| crystal | space group | functional | remark | piezoelectric strain constant d31 [pC/N] | piezoelectric strain constant d32 [pC/N] | piezoelectric strain constant d33 [pC/N] | piezoelectric strain constant d35 [pC/N] |
|---|---|---|---|---|---|---|---|
| Cu2ZnSiSeS3 | #8 | r2SCAN | signs depend on the cell's orientation | 0.4 | -0.8 | 0.9 | 0.1 |